[RPA@r²SCAN] rutile-type silica: relative energy vs. the C2/m polymorph = -51.94 meV per atom